LaLiSi3 in I4mm, on the lattice of LaRhSi3
functional: PBEsol+SOC
N(E) within ~0.2 eV of E$_F$: 0.400 states/eV per atom

half-Heusler MgNiSb
functional: revTPSS
N(E) within ~0.2 eV of E$_F$: 0.465 states/eV per atom
Fermi-surface average of v$_F$: 6.964 10⁵ m/s

Cu3Au-type PtCu$_3$, at a pressure of 3 GPa
functional: PBEsol
remark: doubtful
N(E) within ~0.2 eV of E$_F$: 0.463 states/eV per atom
Fermi-surface average of v$_F$: 5.167 10⁵ m/s

WNi in Pm$\bar{3}$m
functional: revPBE
N(E) within ~0.2 eV of E$_F$: 1.487 states/eV per atom
Fermi-surface average of v$_F$: 2.902 10⁵ m/s